Within PBEsol+DMFT, a (110)-oriented Al2CoTa surface [P4/mmm, No. 123] (10.0 Å film) is found to have an electronic specific heat coefficient of 12.272 mJ/(mol K²).
Within PBEsol+DMFT, V4WZr [F-43m, No. 216] (at 6 GPa) is found to have an electronic specific heat coefficient of 29.958 mJ/(mol K²).
Cl3FrGe [R3m, No. 160] was studied in r²SCAN+rVV10, where its S_vib(50 K) equals 55.5 J/(mol K), its S_vib(100 K) equals 112.5 J/(mol K), its S_vib(200 K) equals 187.5 J/(mol K), its S_vib(298 K) equals 234.5 J/(mol K), its S_vib(600 K) equals 320.0 J/(mol K) and its S_vib(1000 K) equals 383.5 J/(mol K).
Within r²SCAN+rVV10, GaMnPSr [P4/nmm, No. 129] is found to have an E_hull of 124 meV per atom, a cohesive energy per atom of 3.72 eV/atom, a D(EF) of 0.43 per eV per atom, an unrenormalized Sommerfeld coefficient γ0 of 4.08 mJ/(mol K²) and a volumetric mass density of 4.58 g cm⁻³.
Ge4Ir3PtTi4 [P-43m, No. 215] was studied in r2SCAN meta-GGA, where its coefficient of linear expansion at room temperature averaged over the three principal axes equals 7.186 ppm/K, its thermodynamic Grüneisen parameter γth at room temperature equals 1.627, its isobaric heat capacity at room temperature equals 292.7 J/(mol K) and its entropy at 298.15 K equals 396.4 J/(mol K).
Within PET-OMAD-S (machine-learned potential), Nb3Rh [Pm-3n] is found to have a lowest optical-branch frequency at the BZ center (negative for an imaginary mode) of 107.7 cm^-1, a coefficient of linear expansion at room temperature averaged over the three principal axes of 7.416 ppm/K, a thermodynamic Grüneisen parameter γth at room temperature of 1.704, an isobaric heat capacity at room temperature of 97.04 J/(mol K) and an entropy at 298.15 K of 145.52 J/(mol K).
Within PBEsol+DMFT, TeTi [I41md, No. 109] is found to have an electronic specific heat coefficient of 0.926 mJ/(mol K²).
Within PBEsol+DMFT, CoRuTa [P63/mmc, No. 194] is found to have an electronic specific heat coefficient of 5.889 mJ/(mol K²).
Al2Ti [I41/amd, No. 141] was studied in PBEsol+DMFT, where its electronic specific heat coefficient equals 2.526 mJ/(mol K²).
Within PBEsol+DMFT, VMoN [P4/nmm] is found to have an electronic specific heat coefficient of 4.941 mJ/(mol K²).
Within r2SCAN meta-GGA, Ag3GaSr [I4mm, No. 107] is found to have an E_hull of 62 meV per atom, a cohesive energy per atom of 2.88 eV/atom, a D(EF) of 0.45 per eV per atom, an unrenormalized Sommerfeld coefficient γ0 of 5.30 mJ/(mol K²) and a volumetric mass density of 7.06 g cm⁻³.
AuGaTi2 [I4/mmm, No. 139] was studied in PET-OMat, harmonic, on a structure that the potential relaxed and DFT didn't, where its first phononic band gap edge ratio from a machine-learned interatomic potential (upper/lower, 1 when there is no gap) equals 1, its ZPE (MLIP) equals 27.7 meV per atom and its vibrational entropy at 298 K from a machine-learning potential equals 145.2 J/(mol K).